DFT-r2SCAN run on Ni2Nb [P6/mmm] finished: energy of formation = -0.12 eV/atom
DFT-r2SCAN run on Al4Zn4MgCaGe4 [P-3m1] finished: energy of formation = -0.20 eV/atom